Calculated properties

hexagonal Cu1 Sb1 Yb1 [P6₃mc]
functional: PBEsol
unit cell volume: 124.2 Å³
number of atoms in the cell: 6

hexagonal Cu1 Ga1 [P-6m2]
functional: r2SCAN+rVV10
volume of the unit cell (Z = 1): 26.72 Å³
volume per atom: 13.36 Å³

monoclinic C₄H₄S₂ [P2₁]
functional: HSE06+D3
conventional cell volume: 302.3 Å³
number of formula units Z: 2

orthorhombic Al6 Cu5 Rh1 [Cmmm]
functional: r²SCAN
unit-cell volume (24 atoms): 310.8 Å³

cubic O1 Pb1 Ti3 [Pm-3m]
functional: r2SCAN+rVV10
volume of the conventional unit cell (Z = 1): 76.04 Å³

monoclinic Cu1 Ge1 Nb3 Ti1 [C2]
functional: PBEsol
unit-cell volume (12 atoms): 191.3 Å³

orthorhombic Fe3 Ge4 Ti1 Y2 [C222]
functional: PBEsol
unit cell volume: 329.1 Å³
number of atoms in the cell: 20

orthorhombic Mo2 Nb1 Ta2 V1 W2 [Cmcm]
functional: PET-MAD-S 1.6 (machine-learned potential)
conventional cell volume: 522.3 Å³
number of formula units Z: 4
volume per atom: 16.32 Å³

monoclinic S7 Se1 Sn4 [Cm]
functional: PET-OMat-S+D3(BJ) (machine-learned potential)
cell volume V: 554.8 Å³
number of formula units Z: 2

orthorhombic Ba1 Ge1 N2 [Cmce]
functional: r²SCAN
unit cell volume: 530.6 Å³
number of atoms in the cell: 32

cubic beryllium sulfate [F-43m]
functional: PBE
unit-cell volume (24 atoms): 363.1 Å³

ZnCu3Sn3SiP8 [C2]
functional: PET-MAD-S 1.6 (machine-learned potential)
volume of the unit cell: 657.8 Å³
number of atoms in the cell: 32
volume per atom: 20.56 Å³

hexagonal C2 Ga1 Hf3 [P6₃/mmc]
functional: PBEsol
unit cell volume: 176.8 Å³
number of formula units Z: 2

NbNi6Ga [Pm-3m]
functional: r²SCAN
volume of the unit cell (Z = 4): 369.0 Å³

Sc2BiSbO8 [Cmmm]
functional: r2SCAN+D3(BJ)-ATM
conventional cell volume (24 atoms): 294.7 Å³
volume per atom: 12.28 Å³

tetragonal Al1 Ge1 Na1 [P4/nmm]
functional: r²SCAN
unit cell volume (6 atoms): 126.4 Å³